Computed values

When O3-type NaCoO2 is calculated with r2SCAN+U, the total magnetic moment is 0.00 μB per formula unit.
When Sc3Ag3VTe8 (R-3m, no. 166) is calculated with PBEsol (remark: another spin order may be lower), the total magnetic moment is 1.59 μB per formula unit.